First-principles data

crystal & symmetry & theory & result \\
\hline
monoclinic Mg$_3$S$_2$Se & Cm, monoclinic & DFT-PBEsol & unit cell volume 568.4 Å³; number of formula units Z 4; volume per atom 23.68 Å³ \\
cubic ZnSc$_2$S$_4$ & Fd$\bar{3}$m, cubic & PET-OMat-S (machine-learned potential) & unit cell volume (56 atoms) 1174 Å³ \\
rhombohedral Ni$_3$PdSb$_3$ & R$\bar{3}$m, rhombohedral & DFT-r2SCAN & unit-cell volume (hexagonal axes) 716.1 Å³; number of formula units Z 6 \\
trigonal AuIn$_2$ & P$\bar{3}$m1, trigonal & AM05 & unit cell volume (Z = 1) 67.51 Å³ \\
trigonal GeNCl & P3m1, trigonal & rev-vdW-DF2 & volume of the unit cell (Z = 1) 49.65 Å³; volume per atom 16.55 Å³ \\
tetragonal YMg$_2$Sn$_2$ & P4/mmm, tetragonal & DFT-r2SCAN & unit-cell volume 126.2 Å³; number of atoms in the cell 5; volume per atom 25.24 Å³ \\
ZnSi2PN5 & Cmc21 & HSEsol & volume of the unit cell 370.8 Å³; number of atoms in the cell 36; volume per atom 10.30 Å³ \\
monoclinic ordered Hf$_{0.5}$Ti$_{0.5}$Si$_4$C$_5$ & Cm, monoclinic & DFT-PBE & cell volume (40 atoms) 450.5 Å³ \\
TiAu2 & P6/mmm & OFR2 & cell volume (3 atoms) 49.96 Å³ \\
cubic BaIn$_3$ & Pm$\bar{3}$m, cubic & DFT (LDA) & unit-cell volume (Z = 1) 113.5 Å³; volume per atom 28.36 Å³ \\
tetragonal CdCuOS & P4/nmm, tetragonal & optB88-vdW & unit-cell volume 132.1 Å³; number of formula units Z 2 \\
Rh5Pd & P-3m1 & PET-OMat-S (machine-learned potential) & cell volume (Z = 1) 85.44 Å³ \\